Calculated properties

Within r²SCAN+rVV10, Pd<sub>3</sub>RhTe<sub>8</sub> (C2/m) is found to have a layer spacing in the crystal of 5.21 Å and a shortest contact between layers of 3.32 Å.

Within r²SCAN+rVV10, NdSeTe<sub>2</sub> (Cmcm) is found to have a layer spacing in the crystal of 12.70 Å and a shortest contact between layers of 4.31 Å.